{"compound": "HfRbCsF6", "space_group": "P-31c", "method": "r2SCAN meta-GGA", "average Bader volume per Cs atom [Å3]": 38.2, "average Bader volume per Rb atom [Å3]": 27.0, "average Bader volume per Hf atom [Å3]": 9.8, "average Bader volume per F atom [Å3]": 18.6}
{"compound": "V2CrRu3", "space_group": "Cmmm", "method": "r²SCAN with spin–orbit coupling", "orbital moment μ_L of V for spins parallel to the a axis [Bohr magnetons]": -0.005, "V orbital magnetic moment (spin quantization axis along c) [Bohr magnetons]": -0.003}
{"compound": "Bi2Rh2NbY", "space_group": "Pmn21", "system": "at 600 K", "method": "r2SCAN meta-GGA", "lattice thermal conductivity along the a axis within a single 100 nm grain [W m⁻¹ K⁻¹]": 2.2, "κ_L along b in a single 100 nm grain [W m⁻¹ K⁻¹]": 1.7, "lattice thermal conductivity along the c axis within a single 100 nm grain [W m⁻¹ K⁻¹]": 2.2}
{"compound": "Mo5Cu", "space_group": "Cmmm", "system": "on the lattice of TiMo5", "method": "EAM (force field)", "frequency of the lowest Γ-point optical mode (negative values denote imaginary frequencies) [cm⁻¹]": 147.7}
{"compound": "trinickel phosphide (Ni3P)", "space_group": "Cmcm", "method": "r2SCAN meta-GGA", "Drude plasma frequency [eV]": 4.11, "Fermi-surface rms average of v_F [×10⁵ m/s]": 4.21, "ρ_0 × λ [×10⁻¹⁶ Ω m²]": 12.6, "minimum unscreened plasma frequency [eV]": 3.27, "maximum Drude plasma frequency [eV]": 5.07, "resistivity–mean free path product along the best axis [×10⁻¹⁶ Ω m²]": 8.20}
{"compound": "ThNiIn", "space_group": "P-62m", "method": "PBEsol with spin–orbit coupling", "λ_e-ph": 0.41, "proportion of the total e-ph coupling strength λ carried by the three lowest-lying branches [%]": 31, "T_c [K]": 0.21, "anisotropic superconducting transition temperature [K]": 0.30, "McMillan T_c [K]": 0.25, "T_c^AD [K]": 0.25}
{"compound": "PtTiSi", "space_group": "Pnma", "method": "r2SCAN meta-GGA", "V_zz(Ti) [×10²¹ V/m²]": -1.78, "quadrupole asymmetry parameter for titanium": 0.13, "Ti quadrupolar coupling magnitude [MHz]": 10.6, "highest nuclear quadrupole resonance frequency of titanium [MHz]": 2.27, "V_zz(Si) [×10²¹ V/m²]": -0.68, "quadrupole asymmetry parameter for silicon": 0.91}
{"compound": "Ba3PS", "space_group": "P21/m", "method": "r²SCAN+rVV10", "B/G ratio": 1.98, "longitudinal sound velocity v_L [km s⁻¹]": 3.15, "sound velocity v_T (shear mode) [km s⁻¹]": 1.73, "average sound velocity [km s⁻¹]": 1.93, "Debye temperature θ_D [K]": 167, "minimum lattice thermal conductivity [W m⁻¹ K⁻¹]": 0.31}
{"compound": "NiHfSc", "space_group": "Pnma", "method": "r2SCAN meta-GGA", "interband ε_2 at 3 eV": 15, "interband ε_2 at 5 eV": 8.7}
{"compound": "PuTlRbF6", "space_group": "P-31c", "method": "r²SCAN+U", "V_zz(Rb) [×10²¹ V/m²]": 3.74, "quadrupole asymmetry parameter for rubidium": 0.28, "Rb quadrupolar coupling magnitude [MHz]": 12.1, "highest nuclear quadrupole resonance frequency of rubidium [MHz]": 6.11, "V_zz(Tl) [×10²¹ V/m²]": 9.88, "quadrupole asymmetry parameter for thallium": 0.16}
{"compound": "plutonium bismuthide (PuBi)", "space_group": "Fm-3m", "method": "r²SCAN+rVV10", "Drude plasma frequency [eV]": 1.36, "Fermi-surface rms average of v_F [×10⁵ m/s]": 2.13, "ρ_0 × λ [×10⁻¹⁶ Ω m²]": 98.0}
{"compound": "TaTl3S4", "space_group": "I-43m", "method": "r²SCAN+rVV10", "calculated lowest direct energy gap with spin–orbit effects [eV]": 2.50, "observed": "optical gap = 2.6 eV (optical transmittance edge)"}
{"compound": "lithium azide (LiN3)", "space_group": "R-3m", "method": "HSE06 hybrid DFT", "calculated band gap [eV]": 5.1}
{"compound": "AuPt4Ni", "space_group": "P4/mmm", "method": "r2SCAN meta-GGA", "real part of the dielectric function at 633 nm": -17, "dielectric loss factor ε″ at 633 nm wavelength": 20}
{"compound": "BeTi3B5", "space_group": "P-62m", "system": "spin-orbit: if heavy", "method": "r2SCAN meta-GGA", "ρ(300 K) for 8 nm × 8 nm wire (r2SCAN, SOC-corrected where applicable) [uOhm cm]": 20.5}
{"compound": "PdFe2I8", "space_group": "C2/m", "method": "r²SCAN+U+rVV10", "abs(m_spin) on Fe (SOC) [Bohr magnetons]": 3.76}